[PBEsol] ZrRu2Sn (P4/mmm), neutral V(Sn) defect, supercell of 32 atoms: calculated energy separation between the highest filled and lowest empty states = 0.000 eV